1. PbH4Se (Cmcm): r2SCAN+rVV10 shifted to the HSE06 gap refractive index at long wavelengths 2.47, electronic permittivity 6.09, refractive index at 589 nm 2.82, birefringence at long wavelengths 0.666, birefringence at 589 nm 1.158, Abbe number 3.9